We ran r2SCAN on Y2CrAgC in P4/mmm and found that its convex hull distance ΔE<sub>hull</sub> is 14 meV/atom, its E<sub>coh</sub> per atom is 4.75 eV atom⁻¹, its total density of states (TDOS) at E<sub>F</sub> is 0.36 per eV per atom, its bare electronic specific heat coefficient γ is 4.20 mJ/(mol K²) and its mass per unit volume is 5.92 g/cc.